Simulation summary

rutile IrO2, ruthenium-for-iridium substitution (RuIr), substituted fraction x = 1/8 by DFT (LDA) => density of states within about 0.4 eV of the Fermi energy 0.481 states/eV per atom
2H-NbS2 (space group P63/mmc), Bi substituting for S, 1 in 16 by rVV10 => density of states within about 0.4 eV of the Fermi energy 0.699 states/eV per atom
RuCo6 (space group R-3m, rhombohedral), nickel-for-ruthenium substitution (NiRu), x_Ni = 25% by optB86b-vdW => density of states within about 0.4 eV of the Fermi energy 1.296 states/eV per atom, spin polarisation of the electronic states near the Fermi level -41.33 %, total magnetic moment per cell 36.8 μB, largest local magnetic moment (spin contribution) 1.603 μB
Ag4SnBi (space group F-43m, cubic), antimony-for-bismuth substitution (SbBi), substituted fraction x = 1/4 by DFT-r2SCAN => density of states within about 0.4 eV of the Fermi energy 0.325 states/eV per atom
MoAs (space group I4_1md, tetragonal) by mBEEF => density of states within about 0.4 eV of the Fermi energy 0.623 states/eV per atom
Fe3Pt2Pd (space group P4/mmm, tetragonal), uud spin arrangement by MS-PBEl => density of states within about 0.4 eV of the Fermi energy 0.868 states/eV per atom, spin polarisation of the electronic states near the Fermi level -20.34 %, largest local magnetic moment (spin contribution) 3.084 μB, total energy with respect to the ferromagnetically initialised state 143.8 meV per Fe atom
2H-TaSe2 (space group P6_3/mmc, hexagonal), gold-for-tantalum substitution (AuTa), substituted fraction x = 1/8 by r²SCAN+D3(BJ) (remark: doubtful: the cells may differ in a second way, such as a distortion that only some of them made, so their differences needn't come from the stated change) => density of states within about 0.4 eV of the Fermi energy 0.400 states/eV per atom
Mg3CdHf4Pd6 (space group Pm, monoclinic) by rVV10 (remark: doubtful: the average over energy may be far from the value at the Fermi level itself, and can even change the other way) => density of states within about 0.4 eV of the Fermi energy 0.710 states/eV per atom